First-principles data

HSE run on GaBeAsTe (space group P3m1) finished: minimum direct CB1–CB2 splitting near the CBM (HSE06, up to 5 eV) = 2.25 eV
HSE run on ZnCu2SiSe2S2 (space group C2) finished: minimum direct CB1–CB2 splitting near the CBM (HSE06, up to 5 eV) = 0.59 eV